WC gives LiRhGa2 (Fm-3m) a D(E) averaged from about 0.2 eV below to about 0.2 eV above EF of 0.388 states/eV per atom and an average electron speed at the Fermi level of 8.168 10⁵ m/s. WC predicts that Sn₂GeSi (Pmm2) has a D(E) averaged from about 0.2 eV below to about 0.2 eV above EF of 0.072 states/eV per atom. DFT (PBEsol) gives AgCu₃ (C2/m) ((001) biaxial strain, ε∥ = +2.4%, ε⊥ = 0) a D(E) averaged from about 0.2 eV below to about 0.2 eV above EF of 0.309 states/eV per atom, an average electron speed at the Fermi level of 9.923 10⁵ m/s, an E_strain of 13.62 meV/atom and a half-trace of the in-plane stress tensor (compression negative) of 6.744 GPa. DFT (LDA) predicts that the (110) surface of Mg2NiAg (Fm-3m) (6.7 Å film) has a D(E) averaged from about 0.2 eV below to about 0.2 eV above EF of 0.496 states/eV per atom. r2SCAN+SOC predicts that a Ta₄NbMo₅(101) slab (P4/mmm) (film 9.4 angstroms in thickness) has a D(E) averaged from about 0.2 eV below to about 0.2 eV above EF of 0.814 states/eV per atom. WC predicts that Au₂Ag₆P (Immm) has a D(E) averaged from about 0.2 eV below to about 0.2 eV above EF of 0.308 states/eV per atom. DFT (r2SCAN) predicts that La2AgAuGa4 (Amm2) has a D(E) averaged from about 0.2 eV below to about 0.2 eV above EF of 0.360 states/eV per atom. rSCAN predicts that NbAu (P4/mmm) ((001) biaxial strain, ε∥ = +2%, ε⊥ = 0) has a D(E) averaged from about 0.2 eV below to about 0.2 eV above EF of 0.736 states/eV per atom and an average electron speed at the Fermi level of 5.634 10⁵ m/s. WC predicts that LaAg₆Si₂ (P4/mmm) has a D(E) averaged from about 0.2 eV below to about 0.2 eV above EF of 0.413 states/eV per atom. LAK gives VTa₂N₃ (R32) (lattice parameters set to VW₂N₃ values) a D(E) averaged from about 0.2 eV below to about 0.2 eV above EF of 0.033 states/eV per atom. r2SCAN+SOC gives the (010) surface of MgY3Ir2RhZn2 (Amm2) (6.2 Å film) a D(E) averaged from about 0.2 eV below to about 0.2 eV above EF of 0.576 states/eV per atom. hybrid DFT (HSE06) predicts that TaPt (P4/nmm) has a D(E) averaged from about 0.2 eV below to about 0.2 eV above EF of 0.323 states/eV per atom and an average electron speed at the Fermi level of 7.398 10⁵ m/s. rSCAN gives Ta₂WMoP₄ (P6̄m2) a D(E) averaged from about 0.2 eV below to about 0.2 eV above EF of 0.442 states/eV per atom. DFT (LDA) predicts that Ta₅Pt (C2/m) ((100) biaxial strain, ε = +1.5%) has a D(E) averaged from about 0.2 eV below to about 0.2 eV above EF of 0.714 states/eV per atom. optPBE-vdW gives LaFe₂Si (R3̄m) a D(E) averaged from about 0.2 eV below to about 0.2 eV above EF of 0.694 states/eV per atom, an average electron speed at the Fermi level of 3.082 10⁵ m/s, a spin polarisation near the Fermi level of 4.30 % and a maximum local spin moment of 1.495 μB. HSEsol predicts that a (110)-oriented film of MgSc₃In₂ (around 8 Å in thickness) has a D(E) averaged from about 0.2 eV below to about 0.2 eV above EF of 0.826 states/eV per atom. DFT (r2SCAN) predicts that HfWZn₄ (F4̄3m) has a D(E) averaged from about 0.2 eV below to about 0.2 eV above EF of 0.422 states/eV per atom. BLYP predicts that TaIr₂Cu (I4/mmm) ((001) biaxial strain, ε∥ = +1.6%, ε⊥ = 0) has a D(E) averaged from about 0.2 eV below to about 0.2 eV above EF of 0.514 states/eV per atom, an average electron speed at the Fermi level of 5.287 10⁵ m/s, an E_strain of 10.60 meV/atom and a half-trace of the in-plane stress tensor (compression negative) of 6.794 GPa. MS0 gives WV₃N₄ (P3m1) a D(E) averaged from about 0.2 eV below to about 0.2 eV above EF of 0.619 states/eV per atom. DFT (LDA) predicts that V₃Cr₃Ge₂ (Pmm2) (strained +1.5% in shear between [010] and [001]) has a D(E) averaged from about 0.2 eV below to about 0.2 eV above EF of 0.485 states/eV per atom. DFT (PBEsol) predicts that BaSrZn₄In₂Ga₂ (Amm2) (lattice parameters set to BaSrMg₄In₂Ga₂ values) has a D(E) averaged from about 0.2 eV below to about 0.2 eV above EF of 0.381 states/eV per atom. DFT (PBEsol) predicts that Co₄AgFe (Pmm2) has a D(E) averaged from about 0.2 eV below to about 0.2 eV above EF of 0.991 states/eV per atom, a spin polarisation near the Fermi level of -68.85 %, a maximum local spin moment of 2.665 μB, a magnetocrystalline anisotropy K per atom (K > 0 for an easy axis) of 0.023 meV/atom, a MAE density (easy axis if positive) of 0.320 MJ/m³ and an orbital moment of the most magnetic element of 0.065 μB. DFT (r2SCAN) predicts that Ti4C (R-3m) has a D(E) averaged from about 0.2 eV below to about 0.2 eV above EF of 0.998 states/eV per atom. rMS-RPBEl predicts that Cu₈Ru (I4/mmm) has a D(E) averaged from about 0.2 eV below to about 0.2 eV above EF of 0.682 states/eV per atom. WC predicts that CrCl3 (Pm-3m) (on the lattice of MoCl3) has a D(E) averaged from about 0.2 eV below to about 0.2 eV above EF of 1.223 states/eV per atom, an average electron speed at the Fermi level of 1.436 10⁵ m/s, a spin polarisation near the Fermi level of 98.87 % and a maximum local spin moment of 2.717 μB. Measurements on unstrained CrCl3 (vacancy-ordered CdCl2 type) find an ordered moment of 3 μB (for Cr). DFT (PBEsol) predicts that IrNiGeSi (Pmn2₁) has a D(E) averaged from about 0.2 eV below to about 0.2 eV above EF of 0.177 states/eV per atom, a G_Hill of 94.15 GPa, a Young's modulus E in the Hill approximation of 242.5 GPa, a ν_VRH of 0.288, an isotropic aggregate VP of 5.457 km s⁻¹ and a speed of sound (shear waves, polycrystal) of 2.979 km s⁻¹. AM05 predicts that Au₂SnSb (P6̄m2) has a D(E) averaged from about 0.2 eV below to about 0.2 eV above EF of 0.418 states/eV per atom. LDA+SOC gives a (110)-oriented film of Ti₂MoAl (approximately 14 Å thick, with Nb on the outermost Ti sites) a D(E) averaged from about 0.2 eV below to about 0.2 eV above EF of 0.813 states/eV per atom. DFT (LDA) predicts that SrCdIn₂Ge (I4mm) has a D(E) averaged from about 0.2 eV below to about 0.2 eV above EF of 0.301 states/eV per atom. DFT (PBEsol) predicts that IrCu2Al4 (Cmmm) has a D(E) averaged from about 0.2 eV below to about 0.2 eV above EF of 0.238 states/eV per atom, a G_Hill of 88.04 GPa, a Young's modulus E in the Hill approximation of 220.2 GPa, a ν_VRH of 0.251, an isotropic aggregate VP of 6.102 km s⁻¹ and a speed of sound (shear waves, polycrystal) of 3.519 km s⁻¹. HISS predicts that IrIn₆ (P4/mmm) ((110) biaxial strain, ε = +3%) has a D(E) averaged from about 0.2 eV below to about 0.2 eV above EF of 0.377 states/eV per atom and a half-trace of the in-plane stress tensor (compression negative) of 1.854 GPa. WC predicts that TaVSi₂P₂ (P4mm) has a D(E) averaged from about 0.2 eV below to about 0.2 eV above EF of 0.275 states/eV per atom.